Simulation summary

compound & symmetry & method & unit cell volume (hexagonal axes, 12 atoms) [Å³] & volume per atom [Å³] \\
\hline
Ge$_{2}$SSe & R$\bar{3}$m & PET-MAD-S 1.6 (machine-learned potential) & 253.8 & 21.15 \\